DFT results

compound  space group  method  remark  total spin moment [μB/formula unit]
Gd3Be4ScAl4O16  Pm  r2SCAN  the magnetic order is undecided  7.0